Calculated properties

| Formula | Space group | Method | Remark | Result |
|---|---|---|---|---|
| tetragonal Ti5Te4 | I4/m | GGA-PBEsol | - | unit cell volume (18 atoms) 371.5 Å³ |
| rhombohedral MgCaP2Se6 | R3 | r2SCAN+rVV10 | - | unit cell volume (hexagonal axes, Z = 3) 762.3 Å³; volume per atom 25.41 Å³ |
| rhombohedral SnInTe | R-3m | PET-OMAD-S+D3(BJ) (machine-learned potential) | - | unit cell volume (hexagonal axes, Z = 6) 602.1 Å³ |
| tetragonal ordered Ta0.5Nb0.5Mo3 | P4/mmm | PET-OMat-S (machine-learned potential) | - | unit cell volume 133.9 Å³; number of atoms in the cell 8; volume per atom 16.74 Å³ |
| orthorhombic SiSnO4 | Cmmm | GGA-PBEsol | - | unit cell volume 119.4 Å³; number of formula units Z 2 |
| orthorhombic K2TeS2 | Cmc2_1 | r2SCAN+rVV10 | - | unit cell volume (Z = 4) 573.2 Å³; volume per atom 28.66 Å³ |
| rhombohedral Al2Zn2CdO6 | R3m | MACE-MPA-0+D3(BJ) (machine-learned potential) | - | unit cell volume (hexagonal axes) 371.9 Å³; number of atoms in the cell 33 |
| tetragonal Rb2Ca2SbBi | P4mm | PBEsol+D3(BJ) | - | unit cell volume (Z = 1) 228.7 Å³ |
| trigonal Mg6Ca3Sb2NAs3 | P31m | r²SCAN | - | unit cell volume 362.1 Å³; number of atoms in the cell 15 |
| LuY(PO4)2 | I-4m2 | r²SCAN | - | unit cell volume (24 atoms) 281.0 Å³; volume per atom 11.71 Å³ |
| monoclinic In2Y4O9 | Cm | GGA-PBEsol | - | unit cell volume 393.9 Å³; number of atoms in the cell 30 |
| cubic ZnF2 | Fd-3m | r²SCAN | - | unit cell volume (Z = 8) 667.2 Å³ |
| orthorhombic Bi2La3Te | Immm | PET-OMAD-S (machine-learned potential) | - | unit cell volume 418.0 Å³; number of formula units Z 2; volume per atom 34.83 Å³ |
| orthorhombic Fe2KRbF8 | Pmmn | PBE+U | - | unit cell volume 373.9 Å³; number of formula units Z 2 |
| tetragonal Ir3V2Mg | P4/mmm | r²SCAN | - | unit cell volume (Z = 1) 85.20 Å³; volume per atom 14.20 Å³ |
| monoclinic ordered LiAlSe0.5Te1.5 | C2 | GGA-PBEsol | - | unit cell volume 442.9 Å³; number of atoms in the cell 16 |
| monoclinic Al3Rh2La2 | C2/m | r²SCAN | - | unit cell volume (14 atoms) 292.7 Å³ |
| Al5P2As2Sb | C2 | GFN1-xTB (tight binding) | - | unit cell volume (20 atoms) 440.2 Å³ |
| cubic Co3Si | Fm-3m | r²SCAN | - | unit cell volume 170.1 Å³; number of atoms in the cell 16 |
| hexagonal Cu2Ni7 | P-62m | MACE-MPA-0 (machine-learned potential) | - | unit cell volume (9 atoms) 100.2 Å³ |
| orthorhombic Sn4V3Ta | Amm2 | r²SCAN | - | unit cell volume 319.5 Å³; number of formula units Z 2 |
| orthorhombic CoLa2O4 | - | r²SCAN | - | unit cell volume (Z = 4) 385.8 Å³ |
| orthorhombic B2NP | Pmm2 | GFN1-xTB (tight binding) | doubtful | unit cell volume 94.27 Å³; number of atoms in the cell 8 |
| rhombohedral FeAuO2 | R-3m | GGA-PBEsol | doubtful: it relaxed to a cell whose proportions differ from the given one's by over 8% | unit cell volume (hexagonal axes, 12 atoms) 130.3 Å³ |
| monoclinic Zr2Hf5N2 | C2/m | r²SCAN | - | unit cell volume 327.1 Å³; number of formula units Z 2 |
| tetragonal Rb3CsF2Br2 | I4/mmm | SevenNet-0 (machine-learned potential) | - | unit cell volume 571.1 Å³; number of formula units Z 2; volume per atom 35.69 Å³ |
| trigonal ZnLiRbF6 | P312 | WC | - | unit cell volume 142.3 Å³; number of formula units Z 1 |
| trigonal Sr2SiN2F2 | P-3m1 | r²SCAN | - | unit cell volume (Z = 1) 128.2 Å³ |
| orthorhombic Al9WTa2 | Fmmm | r²SCAN | - | unit cell volume 737.9 Å³; number of atoms in the cell 48; volume per atom 15.37 Å³ |
| W3MoRu2 | Amm2 | GGA-PBEsol | - | unit cell volume (12 atoms) 179.8 Å³ |
| rhombohedral RhMn3Se6 | R3 | r²SCAN | - | unit cell volume (hexagonal axes, 30 atoms) 616.2 Å³ |
| tetragonal In4Zr3Sc | P4/mmm | r²SCAN | - | unit cell volume 176.0 Å³; number of formula units Z 1 |